- C52H46Se4 (P-1): rVV10 cell volume V (Z = 1) 1128 Å³
- Ba₂SrTeO₆ (R3̄, #148): HSE06 unit cell volume (hexagonal axes, 30 atoms) 474.9 Å³
- B₄SeS₃ (P3̄m1, #164): r²SCAN volume of the conventional unit cell 246.7 Å³, number of formula units Z 2, volume per atom 15.42 Å³
- BeCu2ZrS4 (P1): r²SCAN conventional cell volume 281.6 Å³, number of atoms in the cell 16
- PZT 50/50 (I4mm, #107): r²SCAN cell volume (20 atoms) 271.2 Å³
- Sr₂CuFeO₃S (P4/nmm, #129): r²SCAN unit cell volume 236.6 Å³, number of formula units Z 2
- TaRu₅ (P6̄2m, #189): optB88-vdW unit-cell volume (6 atoms) 87.53 Å³
- tetradymite (Bi2Te2S) (R-3m): r2SCAN+D4 unit cell volume (hexagonal axes) 483.8 Å³, number of atoms in the cell 15
- CaLa₃In₄ (I4mm, #107): PET-OMat-S (machine-learned potential) volume of the conventional unit cell (Z = 2) 486.6 Å³, volume per atom 30.41 Å³
- BaNi2Ga5 (Immm): r²SCAN volume of the unit cell (Z = 2) 290.7 Å³
- ordered Ge₀.₂₅Si₀.₇₅ (Cmcm, #63): GGA-PBEsol conventional cell volume 329.8 Å³, number of atoms in the cell 16
- ZrHfN₂ (Pmmn, #59): r²SCAN unit cell volume 94.66 Å³, number of formula units Z 2, volume per atom 11.83 Å³